crystal  symmetry  system  functional  remark  result
BaLa2ZnO5  I4/mcm  holes  HSE06 with spin–orbit coupling  -  Seebeck coefficient at room temperature and a carrier concentration of 1e+18 cm⁻³ 526 μV/K; Seebeck coefficient at room temperature and a carrier concentration of 1e+19 cm⁻³ 332 μV/K; Seebeck coefficient at room temperature and a carrier concentration of 1e+20 cm⁻³ 170 μV/K; Seebeck coefficient at room temperature and a carrier concentration of 1e+21 cm⁻³ 71 μV/K
monoclinic SnNS  P2_1/c, No. 14  electron carriers  r2SCAN with spin–orbit coupling  -  Seebeck coefficient at room temperature and a carrier concentration of 1e+18 cm⁻³ -504 μV/K; Seebeck coefficient at room temperature and a carrier concentration of 1e+19 cm⁻³ -307 μV/K; Seebeck coefficient at room temperature and a carrier concentration of 1e+20 cm⁻³ -132 μV/K
monoclinic BiTeSe3  P2_1/m, No. 11  electron carriers  r2SCAN with spin–orbit coupling  The undoped crystal's own electrons and holes change the coefficient by 10 μV/K or more up to 10²¹ per cm³ at 300 K, up to 10²¹ at 600 K and up to 10²¹ at 900 K, and the second set's often at heavier doping and lower temperature too. Those values hang on the overlap, and on giving electrons and holes the same relaxation time. r2SCAN can close a real gap. HSE06 gives these bands no gap  Seebeck coefficient at room temperature and a carrier concentration of 1e+18 cm⁻³ -1 μV/K; Seebeck coefficient at room temperature and a carrier concentration of 1e+19 cm⁻³ -1 μV/K; Seebeck coefficient at room temperature and a carrier concentration of 1e+20 cm⁻³ -2 μV/K; Seebeck coefficient at room temperature and a carrier concentration of 1e+21 cm⁻³ -5 μV/K
orthorhombic In2Sr3P4  Pnnm, No. 58  holes in the valence band  HSE06 with spin–orbit coupling  -  Seebeck coefficient at room temperature and a carrier concentration of 1e+18 cm⁻³ 460 μV/K; Seebeck coefficient at room temperature and a carrier concentration of 1e+19 cm⁻³ 271 μV/K; Seebeck coefficient at room temperature and a carrier concentration of 1e+20 cm⁻³ 116 μV/K; Seebeck coefficient at room temperature and a carrier concentration of 1e+21 cm⁻³ 42 μV/K
hexagonal ZnCaOS  P6_3mc, No. 186  holes in the valence band  r2SCAN with spin–orbit coupling  -  Seebeck coefficient at room temperature and a carrier concentration of 1e+18 cm⁻³ 559 μV/K; Seebeck coefficient at room temperature and a carrier concentration of 1e+19 cm⁻³ 364 μV/K; Seebeck coefficient at room temperature and a carrier concentration of 1e+20 cm⁻³ 184 μV/K; Seebeck coefficient at room temperature and a carrier concentration of 1e+21 cm⁻³ 58 μV/K
tetragonal CuCaN  P4_2/mmc, No. 131  electron carriers  r2SCAN with spin–orbit coupling  The undoped crystal's own electrons and holes change the coefficient by 10 μV/K or more up to 10¹⁹ per cm³ at 600 K and up to 10²⁰ at 900 K, and the second set's often at heavier doping and lower temperature too. Those values hang on the gap, and on giving electrons and holes the same relaxation time. r2SCAN usually makes a gap too narrow. HSE06 gives these bands a gap of 1.36 eV  Seebeck coefficient at room temperature and a carrier concentration of 1e+18 cm⁻³ -434 μV/K; Seebeck coefficient at room temperature and a carrier concentration of 1e+19 cm⁻³ -281 μV/K; Seebeck coefficient at room temperature and a carrier concentration of 1e+20 cm⁻³ -150 μV/K; Seebeck coefficient at room temperature and a carrier concentration of 1e+21 cm⁻³ -27 μV/K
orthorhombic CoTaGe  Pnma, No. 62  electron carriers  HSE06 with spin–orbit coupling  -  Seebeck coefficient at room temperature and a carrier concentration of 1e+18 cm⁻³ 10 μV/K; Seebeck coefficient at room temperature and a carrier concentration of 1e+19 cm⁻³ 10 μV/K; Seebeck coefficient at room temperature and a carrier concentration of 1e+20 cm⁻³ 9 μV/K; Seebeck coefficient at room temperature and a carrier concentration of 1e+21 cm⁻³ -12 μV/K
BaHfN2  P4/nmm  holes  r2SCAN with spin–orbit coupling  -  Seebeck coefficient at room temperature and a carrier concentration of 1e+18 cm⁻³ 540 μV/K; Seebeck coefficient at room temperature and a carrier concentration of 1e+19 cm⁻³ 349 μV/K; Seebeck coefficient at room temperature and a carrier concentration of 1e+20 cm⁻³ 198 μV/K; Seebeck coefficient at room temperature and a carrier concentration of 1e+21 cm⁻³ 84 μV/K
Ca3(PO4)2  R-3m  holes  r2SCAN with spin–orbit coupling  -  Seebeck coefficient at room temperature and a carrier concentration of 1e+18 cm⁻³ 736 μV/K; Seebeck coefficient at room temperature and a carrier concentration of 1e+19 cm⁻³ 538 μV/K; Seebeck coefficient at room temperature and a carrier concentration of 1e+20 cm⁻³ 342 μV/K; Seebeck coefficient at room temperature and a carrier concentration of 1e+21 cm⁻³ 161 μV/K
monoclinic LiH3As2O7  C2/m, No. 12  holes in the valence band  r2SCAN with spin–orbit coupling  The holes are so heavy that they may hop rather than move in bands, which the calculation assumes  Seebeck coefficient at room temperature and a carrier concentration of 1e+18 cm⁻³ 782 μV/K; Seebeck coefficient at room temperature and a carrier concentration of 1e+19 cm⁻³ 583 μV/K; Seebeck coefficient at room temperature and a carrier concentration of 1e+20 cm⁻³ 385 μV/K; Seebeck coefficient at room temperature and a carrier concentration of 1e+21 cm⁻³ 188 μV/K
rhombohedral InY3O6  R-3, No. 148  electron carriers  HSE06 with spin–orbit coupling  -  Seebeck coefficient at room temperature and a carrier concentration of 1e+18 cm⁻³ -392 μV/K; Seebeck coefficient at room temperature and a carrier concentration of 1e+19 cm⁻³ -203 μV/K; Seebeck coefficient at room temperature and a carrier concentration of 1e+20 cm⁻³ -63 μV/K
tetragonal In2CuPSe2  I-4m2, No. 119  holes in the valence band  r2SCAN with spin–orbit coupling  The undoped crystal's own electrons and holes change the coefficient by 10 μV/K or more up to 10¹⁸ per cm³ at 300 K, up to 10¹⁹ at 600 K and up to 10²⁰ at 900 K, and the second set's often at heavier doping and lower temperature too. Those values, of which some even have their sign reversed, hang on the gap, and on giving electrons and holes the same relaxation time. r2SCAN usually makes a gap too narrow  Seebeck coefficient at room temperature and a carrier concentration of 1e+19 cm⁻³ 350 μV/K; Seebeck coefficient at room temperature and a carrier concentration of 1e+20 cm⁻³ 186 μV/K; Seebeck coefficient at room temperature and a carrier concentration of 1e+21 cm⁻³ 64 μV/K
scotlandite (PbSO3)  -  electron carriers  r2SCAN with spin–orbit coupling  -  Seebeck coefficient at room temperature and a carrier concentration of 1e+18 cm⁻³ -570 μV/K; Seebeck coefficient at room temperature and a carrier concentration of 1e+19 cm⁻³ -373 μV/K; Seebeck coefficient at room temperature and a carrier concentration of 1e+20 cm⁻³ -194 μV/K; Seebeck coefficient at room temperature and a carrier concentration of 1e+21 cm⁻³ -86 μV/K
triclinic SnAg2BaSe3S  P1, No. 1  holes in the valence band  r2SCAN with spin–orbit coupling  The undoped crystal's own electrons and holes change the coefficient by 10 μV/K or more up to 10¹⁸ per cm³ at 600 K and up to 10¹⁹ at 900 K, and the second set's often at heavier doping and lower temperature too. Those values hang on the gap, and on giving electrons and holes the same relaxation time. r2SCAN usually makes a gap too narrow. HSE06 gives these bands a gap of 0.98 eV  Seebeck coefficient at room temperature and a carrier concentration of 1e+18 cm⁻³ 382 μV/K; Seebeck coefficient at room temperature and a carrier concentration of 1e+19 cm⁻³ 194 μV/K; Seebeck coefficient at room temperature and a carrier concentration of 1e+20 cm⁻³ 61 μV/K
hexagonal Ba3Sb2P  P-62m, No. 189  electron carriers  r2SCAN with spin–orbit coupling  The undoped crystal's own electrons and holes change the coefficient by 10 μV/K or more up to 10¹⁸ per cm³ at 600 K and up to 10¹⁹ at 900 K, and the second set's often at heavier doping and lower temperature too. Those values hang on the gap, and on giving electrons and holes the same relaxation time. r2SCAN usually makes a gap too narrow. HSE06 gives these bands a gap of 0.62 eV  Seebeck coefficient at room temperature and a carrier concentration of 1e+18 cm⁻³ -446 μV/K; Seebeck coefficient at room temperature and a carrier concentration of 1e+19 cm⁻³ -257 μV/K; Seebeck coefficient at room temperature and a carrier concentration of 1e+20 cm⁻³ -118 μV/K; Seebeck coefficient at room temperature and a carrier concentration of 1e+21 cm⁻³ -23 μV/K
β-MoMgO4  -  holes in the valence band  r2SCAN with spin–orbit coupling  The holes are so heavy that they may hop rather than move in bands, which the calculation assumes  Seebeck coefficient at room temperature and a carrier concentration of 1e+18 cm⁻³ 730 μV/K; Seebeck coefficient at room temperature and a carrier concentration of 1e+19 cm⁻³ 532 μV/K; Seebeck coefficient at room temperature and a carrier concentration of 1e+20 cm⁻³ 335 μV/K; Seebeck coefficient at room temperature and a carrier concentration of 1e+21 cm⁻³ 144 μV/K
orthorhombic SrB2H8  Pbcn, No. 60  holes in the valence band  HSE06 with spin–orbit coupling  -  Seebeck coefficient at room temperature and a carrier concentration of 1e+18 cm⁻³ 546 μV/K; Seebeck coefficient at room temperature and a carrier concentration of 1e+19 cm⁻³ 350 μV/K; Seebeck coefficient at room temperature and a carrier concentration of 1e+20 cm⁻³ 178 μV/K; Seebeck coefficient at room temperature and a carrier concentration of 1e+21 cm⁻³ 85 μV/K
AgInS2  R-3m  holes  r2SCAN with spin–orbit coupling  The undoped crystal's own electrons and holes change the coefficient by 10 μV/K or more up to 10¹⁹ per cm³ at 600 K and up to 10²⁰ at 900 K, and the second set's often at heavier doping and lower temperature too. Those values, of which some even have their sign reversed, hang on the gap, and on giving electrons and holes the same relaxation time. r2SCAN usually makes a gap too narrow. HSE06 gives these bands a gap of 0.90 eV  Seebeck coefficient at room temperature and a carrier concentration of 1e+18 cm⁻³ 677 μV/K; Seebeck coefficient at room temperature and a carrier concentration of 1e+19 cm⁻³ 483 μV/K; Seebeck coefficient at room temperature and a carrier concentration of 1e+20 cm⁻³ 286 μV/K; Seebeck coefficient at room temperature and a carrier concentration of 1e+21 cm⁻³ 96 μV/K
cubic ScTl3F6  Fm-3m, No. 225  holes in the valence band  HSE06 with spin–orbit coupling  -  Seebeck coefficient at room temperature and a carrier concentration of 1e+18 cm⁻³ 678 μV/K; Seebeck coefficient at room temperature and a carrier concentration of 1e+19 cm⁻³ 480 μV/K; Seebeck coefficient at room temperature and a carrier concentration of 1e+20 cm⁻³ 286 μV/K; Seebeck coefficient at room temperature and a carrier concentration of 1e+21 cm⁻³ 116 μV/K
B1 SrO  -  electron carriers  r2SCAN with spin–orbit coupling  -  Seebeck coefficient at room temperature and a carrier concentration of 1e+18 cm⁻³ -517 μV/K; Seebeck coefficient at room temperature and a carrier concentration of 1e+19 cm⁻³ -321 μV/K; Seebeck coefficient at room temperature and a carrier concentration of 1e+20 cm⁻³ -141 μV/K; Seebeck coefficient at room temperature and a carrier concentration of 1e+21 cm⁻³ -36 μV/K
monoclinic WZnO4  P2/c, No. 13  holes in the valence band  HSE06 with spin–orbit coupling  -  Seebeck coefficient at room temperature and a carrier concentration of 1e+18 cm⁻³ 744 μV/K; Seebeck coefficient at room temperature and a carrier concentration of 1e+19 cm⁻³ 546 μV/K; Seebeck coefficient at room temperature and a carrier concentration of 1e+20 cm⁻³ 349 μV/K; Seebeck coefficient at room temperature and a carrier concentration of 1e+21 cm⁻³ 162 μV/K
monoclinic ordered Ga0.25Al0.75N  Pm, No. 6  electron carriers  r2SCAN with spin–orbit coupling  -  Seebeck coefficient at room temperature and a carrier concentration of 1e+18 cm⁻³ -334 μV/K; Seebeck coefficient at room temperature and a carrier concentration of 1e+19 cm⁻³ -152 μV/K; Seebeck coefficient at room temperature and a carrier concentration of 1e+20 cm⁻³ -42 μV/K
Ba2Ti7O16  R-3  electrons  r2SCAN with spin–orbit coupling  The electrons are so heavy that they may hop rather than move in bands, which the calculation assumes  Seebeck coefficient at room temperature and a carrier concentration of 1e+18 cm⁻³ -812 μV/K; Seebeck coefficient at room temperature and a carrier concentration of 1e+19 cm⁻³ -614 μV/K; Seebeck coefficient at room temperature and a carrier concentration of 1e+20 cm⁻³ -415 μV/K; Seebeck coefficient at room temperature and a carrier concentration of 1e+21 cm⁻³ -218 μV/K
orthorhombic NbSbO4  Pnna, No. 52  electron carriers  r2SCAN with spin–orbit coupling  -  Seebeck coefficient at room temperature and a carrier concentration of 1e+18 cm⁻³ -631 μV/K; Seebeck coefficient at room temperature and a carrier concentration of 1e+19 cm⁻³ -433 μV/K; Seebeck coefficient at room temperature and a carrier concentration of 1e+20 cm⁻³ -239 μV/K; Seebeck coefficient at room temperature and a carrier concentration of 1e+21 cm⁻³ -73 μV/K
cubic RhBiS  P2_13, No. 198  holes in the valence band  HSE06 with spin–orbit coupling  -  Seebeck coefficient at room temperature and a carrier concentration of 1e+18 cm⁻³ 521 μV/K; Seebeck coefficient at room temperature and a carrier concentration of 1e+19 cm⁻³ 325 μV/K; Seebeck coefficient at room temperature and a carrier concentration of 1e+20 cm⁻³ 145 μV/K; Seebeck coefficient at room temperature and a carrier concentration of 1e+21 cm⁻³ 45 μV/K
Cd2TeS  R3m  electrons  HSE06 with spin–orbit coupling  -  Seebeck coefficient at room temperature and a carrier concentration of 1e+18 cm⁻³ -240 μV/K; Seebeck coefficient at room temperature and a carrier concentration of 1e+19 cm⁻³ -87 μV/K; Seebeck coefficient at room temperature and a carrier concentration of 1e+20 cm⁻³ -26 μV/K
rhombohedral PdBa4O6  R-3c, No. 167  electron carriers  r2SCAN with spin–orbit coupling  -  Seebeck coefficient at room temperature and a carrier concentration of 1e+18 cm⁻³ -768 μV/K; Seebeck coefficient at room temperature and a carrier concentration of 1e+19 cm⁻³ -570 μV/K; Seebeck coefficient at room temperature and a carrier concentration of 1e+20 cm⁻³ -371 μV/K; Seebeck coefficient at room temperature and a carrier concentration of 1e+21 cm⁻³ -170 μV/K
orthorhombic RuTaP  Pnma, No. 62  holes in the valence band  r2SCAN with spin–orbit coupling  The undoped crystal's own electrons and holes change the coefficient by 10 μV/K or more up to 10²¹ per cm³ at 300 K, up to 10²¹ at 600 K and up to 10²¹ at 900 K, and the second set's often at heavier doping and lower temperature too. Those values, of which some even have their sign reversed, hang on the overlap, and on giving electrons and holes the same relaxation time. r2SCAN can close a real gap. HSE06 gives these bands no gap  Seebeck coefficient at room temperature and a carrier concentration of 1e+18 cm⁻³ -1 μV/K; Seebeck coefficient at room temperature and a carrier concentration of 1e+19 cm⁻³ -1 μV/K; Seebeck coefficient at room temperature and a carrier concentration of 1e+20 cm⁻³ -1 μV/K; Seebeck coefficient at room temperature and a carrier concentration of 1e+21 cm⁻³ 0 μV/K
WMo2Te6  P3m1  holes  HSE06 with spin–orbit coupling  -  Seebeck coefficient at room temperature and a carrier concentration of 1e+18 cm⁻³ 390 μV/K; Seebeck coefficient at room temperature and a carrier concentration of 1e+19 cm⁻³ 193 μV/K; Seebeck coefficient at room temperature and a carrier concentration of 1e+20 cm⁻³ 37 μV/K; Seebeck coefficient at room temperature and a carrier concentration of 1e+21 cm⁻³ 41 μV/K
rhombohedral BN  -  holes in the valence band  r2SCAN with spin–orbit coupling  -  Seebeck coefficient at room temperature and a carrier concentration of 1e+18 cm⁻³ 698 μV/K; Seebeck coefficient at room temperature and a carrier concentration of 1e+19 cm⁻³ 500 μV/K; Seebeck coefficient at room temperature and a carrier concentration of 1e+20 cm⁻³ 302 μV/K; Seebeck coefficient at room temperature and a carrier concentration of 1e+21 cm⁻³ 110 μV/K
tetragonal PtRb2H4  P4_2/mnm, No. 136  electron carriers  HSE06 with spin–orbit coupling  -  Seebeck coefficient at room temperature and a carrier concentration of 1e+18 cm⁻³ -669 μV/K; Seebeck coefficient at room temperature and a carrier concentration of 1e+19 cm⁻³ -471 μV/K; Seebeck coefficient at room temperature and a carrier concentration of 1e+20 cm⁻³ -276 μV/K; Seebeck coefficient at room temperature and a carrier concentration of 1e+21 cm⁻³ -93 μV/K
hexagonal AuAgY2O4  P-6m2, No. 187  electron carriers  r2SCAN with spin–orbit coupling  -  Seebeck coefficient at room temperature and a carrier concentration of 1e+18 cm⁻³ -482 μV/K; Seebeck coefficient at room temperature and a carrier concentration of 1e+19 cm⁻³ -287 μV/K; Seebeck coefficient at room temperature and a carrier concentration of 1e+20 cm⁻³ -116 μV/K; Seebeck coefficient at room temperature and a carrier concentration of 1e+21 cm⁻³ -11 μV/K